{"compound": "TiSnSe4", "space_group": "C2/m", "method": "rVV10", "unit-cell volume [Å³]": 299.8, "number of atoms in the cell": 12}